Calculated properties

When Nd2Br3 [C2/m] is calculated with r2SCAN+rVV10, the unit-cell volume is 639.2 Å³, the number of atoms in the cell is 20 and the volume per atom is 31.96 Å³.
When Cu<sub>2</sub>HgSnSe<sub>2</sub>S<sub>2</sub> [C2, No. 5] is calculated with r2SCAN meta-GGA, the unit cell volume is 367.2 Å³ and the number of formula units Z is 2.